r2SCAN meta-GGA run on NaMn2GaO4 (Pmn21) finished: area of the smallest cell lattice-matched to nickel (001) to within 2% = 121 Å², misfit strain for the best simple lattice match to Ni(001) = 13.9 %